Simulation summary

DFT-LDA run on molybdenum monoarsenide (P6_3/mmc) finished: cell volume V = 124.8 Å³, number of atoms in the cell = 8
DFT (r2SCAN) run on vanadyl arsenate (Pnma) finished: cell volume V = 362.9 Å³, number of formula units Z = 4
DFT-LDA run on hafnium(IV) selenide (C2/m) finished: cell volume V = 140.1 Å³, number of formula units Z = 2, volume per atom = 23.36 Å³
DFT (r2SCAN) run on InAlNSb (R3m) finished: cell volume V (hexagonal axes, Z = 3) = 259.1 Å³
DFT (PBEsol) run on Ag3Au3O4 (R-3m) finished: cell volume V (hexagonal axes) = 480.6 Å³, number of formula units Z = 3
MS1 run on TaNbRh6 (P4/mmm) finished: cell volume V = 114.5 Å³, number of formula units Z = 1
DFT (r2SCAN) run on BaPdSe (Cmcm) finished: cell volume V = 334.6 Å³, number of formula units Z = 4, volume per atom = 27.88 Å³
DFT (r2SCAN) run on HoPtGa (Pnma) finished: cell volume V = 228.8 Å³, number of formula units Z = 4